Simulation summary

1. Tb₂SiCl₂ [No. 164], Fe substitutional on Tb, in the growth that favours it most: r²SCAN+rVV10 with HSE06 band edges formation energy ΔEf with the Fermi level at the center of the bandgap 3.25 eV
2. hexagonal GaTe [P63/mmc], Sb on Te's site, in the growth that favours it most: r²SCAN+rVV10 with HSE06 band edges formation energy ΔEf with the Fermi level at the center of the bandgap 0.34 eV
3. Cs₂RbGe₂Br₇ [No. 12], Tm substitutional on Ge, in equilibrium with the phases into which the crystal would decompose: r²SCAN+rVV10 with HSE06 band edges formation energy ΔEf with the Fermi level at the center of the bandgap 1.20 eV
4. Ag3Sn2Ge3P6 [#217], P-site Se (SeP), in the growth that favours it most: r²SCAN with HSE06 band edges (remark: further charges may be stable) formation energy ΔEf with the Fermi level at the center of the bandgap 1.24 eV
5. Sr2CaP2 [Ibam], Cr on Ca's site, in the growth that favours it most: r²SCAN+rVV10 with HSE06 band edges formation energy ΔEf with the Fermi level at the center of the bandgap 0.68 eV
6. MgSiP2 [Pna21], Tb on Mg's site, in the growth that favours it most: r²SCAN with HSE06 band edges formation energy ΔEf with the Fermi level at the center of the bandgap 1.41 eV
7. CsTmZnSe3 [Cmcm], Al on Zn's site, in the growth that favours it most: r²SCAN+rVV10 with HSE06 band edges (remark: further charges may be stable) formation energy ΔEf with the Fermi level at the center of the bandgap 0.05 eV
8. pyrochlore La2Hf2O7 [#227], O-site Cl (ClO), site 48f at 0.42 0.12 0.12, in the growth that favours it most: r²SCAN with HSE06 band edges formation energy ΔEf with the Fermi level at the center of the bandgap 0.58 eV
9. K2NiF4-type Ca2SiO4 [#139], vacant O site (VO), site 4c at 0 0.5 0, in the growth that favours it most: r²SCAN with HSE06 band edges (remark: further charges may be stable) formation energy ΔEf with the Fermi level at the center of the bandgap 0.49 eV
10. Ti2Ir2BiAs [Pm], interstitial H, in the growth that favours it most: r²SCAN with HSE06 band edges formation energy ΔEf with the Fermi level at the center of the bandgap 1.41 eV
11. Mg2Cd3Se5 [I-4m2], Se vacancy, site 2c at 0 0.5 0.25, in the growth that favours it most: r²SCAN+rVV10 with HSE06 band edges formation energy ΔEf with the Fermi level at the center of the bandgap 1.46 eV
12. Bi2Ti2O7 [#12], vacant O site (VO), site 8j at 0.23 0.33 0.74, in the growth that favours it most: r²SCAN with HSE06 band edges (remark: further charges may be stable) formation energy ΔEf with the Fermi level at the center of the bandgap 0.46 eV
13. Ba2ZnSb2 [#72], Zn-site Li (LiZn), in the growth that favours it most: r²SCAN+rVV10 with HSE06 band edges formation energy ΔEf with the Fermi level at the center of the bandgap -0.05 eV
14. Nb2MoO8 [#1], interstitial H (H_i), in the growth that favours it most: r²SCAN with HSE06 band edges (remark: further charges may be stable) formation energy ΔEf with the Fermi level at the center of the bandgap -0.45 eV
15. SrCa8As6 [R-3], interstitial As, in the growth that favours it most: r²SCAN+rVV10 with HSE06 band edges formation energy ΔEf with the Fermi level at the center of the bandgap 2.25 eV
16. BaSi2O5 [C2/c], N on O's site, site 8f at 0.24 0.44 0.78, in the growth that favours it most: r²SCAN with HSE06 band edges formation energy ΔEf with the Fermi level at the center of the bandgap 1.96 eV
17. BaS3 [#113], interstitial H (H_i), in the growth that favours it most: r²SCAN+rVV10 with HSE06 band edges formation energy ΔEf with the Fermi level at the center of the bandgap 1.40 eV
18. SbO(AsO4) [#19], O self-interstitial (O_i), in the growth that favours it most: r²SCAN with HSE06 band edges (remark: further charges may be stable) formation energy ΔEf with the Fermi level at the center of the bandgap 3.36 eV
19. brownmillerite Sr2In2O5, O-site F (FO), site 8c at 0.02 0.74 0.24, in the growth that favours it most: r²SCAN with HSE06 band edges formation energy ΔEf with the Fermi level at the center of the bandgap -0.18 eV
20. c-In2O3, O-site F (FO), in the growth that favours it most: r²SCAN with HSE06 band edges (remark: further charges may be stable; Its formation energy is below zero at every Fermi level, so either the crystal takes up this defect in bulk, or a competing phase that would limit it isn't listed) formation energy ΔEf with the Fermi level at the center of the bandgap -1.54 eV
21. ordered CuAlTe0.5Se1.5 [#5], Se on the Te site (SeTe), in the growth that favours it most: r²SCAN with HSE06 band edges formation energy ΔEf with the Fermi level at the center of the bandgap -0.05 eV
22. PdSe [#135], Se-site As (AsSe), site 16i at 0.11 0.82 0.22, in the growth that favours it most: r²SCAN with HSE06 band edges formation energy ΔEf with the Fermi level at the center of the bandgap 0.81 eV
23. HgCdTeSe [R3m], Te vacancy, in the growth that favours it most: r²SCAN+rVV10 with HSE06 band edges (remark: further charges may be stable) formation energy ΔEf with the Fermi level at the center of the bandgap 1.03 eV
24. PdTiO4 [#109], vacant O site (VO), site 8b at 0 0.3 0.5, in equilibrium with the phases into which the crystal would decompose: r²SCAN with HSE06 band edges (remark: further charges may be stable) formation energy ΔEf with the Fermi level at the center of the bandgap 1.40 eV
25. ordered ZnSn0.5Si0.5N2 [#31], Sn-site Ni (NiSn), in equilibrium with the phases into which the crystal would decompose: r²SCAN with HSE06 band edges (remark: further charges may be stable) formation energy ΔEf with the Fermi level at the center of the bandgap 3.74 eV
26. AgScP2S6 [#163], S-site O (OS), in the growth that favours it most: r²SCAN+rVV10 with HSE06 band edges (remark: further charges may be stable) formation energy ΔEf with the Fermi level at the center of the bandgap 0.62 eV
27. FePS [P21/c], Br on S's site, in the growth that favours it most: r²SCAN with HSE06 band edges formation energy ΔEf with the Fermi level at the center of the bandgap 2.62 eV
28. half-Heusler YNiSb, Sb-site O (OSb), in the growth that favours it most: r²SCAN with HSE06 band edges formation energy ΔEf with the Fermi level at the center of the bandgap 4.49 eV
29. hexagonal Y2O2S, S self-interstitial (S_i), in the growth that favours it most: r²SCAN with HSE06 band edges (remark: further charges may be stable) formation energy ΔEf with the Fermi level at the center of the bandgap 3.44 eV
30. Cu2HgSiTe3S [#8], Si-site Al (AlSi), in the growth that favours it most: r²SCAN+rVV10 with HSE06 band edges formation energy ΔEf with the Fermi level at the center of the bandgap 0.53 eV
31. rhombohedral BaTiO3, Ba-site Dy (DyBa), in the growth that favours it most: r²SCAN with HSE06 band edges (remark: further charges may be stable) formation energy ΔEf with the Fermi level at the center of the bandgap -0.93 eV
32. BaAgScSe3 [#11], Sc on the Ba site (ScBa), in the growth that favours it most: r²SCAN+rVV10 with HSE06 band edges formation energy ΔEf with the Fermi level at the center of the bandgap 1.83 eV